First-principles data

| formula | symmetry | method | result |
|---|---|---|---|
| tetragonal Al₄Hg₃InZn₄ | I4mm, #107 | r2SCAN+D3(BJ) | cell volume V 440.6 Å³; number of atoms in the cell 24 |
| orthorhombic Os₂Si₂TaZr | Pmn2₁, #31 | GGA-PBE | cell volume V (Z = 2) 187.6 Å³ |